First-principles data

BiAsS₃ (Pnma); r2SCAN+rVV10; electric field gradient Vzz at Bi: -17.8 ×10²¹ V/m²; (Vxx − Vyy)/Vzz at the Bi site: 0.36; abs(CQ) for Bi: 181 MHz; highest-frequency Bi NQR line: 29.9 MHz; electric field gradient Vzz at As: -8.77 ×10²¹ V/m²; (Vxx − Vyy)/Vzz at the As site: 0.18
Li₅UO₅ (C2/m); r2SCAN+U; conduction-band density-of-states effective mass: 8.9 mₑ; effective density of states in the conduction band at 300 K: 6.7e+20 cm^-3; separation between the lowest conduction band and the next one of the same spin: 0.01 eV; DOS effective mass m*_DOS (holes): 31 mₑ; Nv at 300 K: 4.3e+21 cm^-3; ΔE to next VB (same spin): 1.29 eV